Formula	Space group	Functional	Volume of the unit cell [Å³]	Number of atoms in the cell
TiCr3	Immm	MACE-MPA-0 (machine-learned potential)	102.5	8